Computed values

According to DFT (r2SCAN), α-Sn2P2O7 has a net magnetic moment per formula unit of 0.00 μB.
At the DFT (r2SCAN) level, SrMoF6 (#87) shows a net magnetic moment per formula unit of 0.00 μB.
According to r2SCAN+U, CaTi4O8 (P-1) has a net magnetic moment per formula unit of 0.00 μB.
According to r2SCAN+rVV10, C12H38CuO14S8 (P-1) has a net magnetic moment per formula unit of 1.00 μB.
According to r2SCAN+rVV10, Y2O2BrCl (#99) has a net magnetic moment per formula unit of 0.00 μB.
At the DFT (r2SCAN) level, KPtIn4 (#123) shows a net magnetic moment per formula unit of 0.00 μB.
At the r2SCAN+rVV10 level, LiRaCl3 (#221) shows a net magnetic moment per formula unit of 0.00 μB.
According to DFT (LDA), TcNiPdSe6 (P312) (remark: doubtful: a missing or small moment may come from starting with too little spin, or none) has a net magnetic moment per formula unit of 0.01 μB.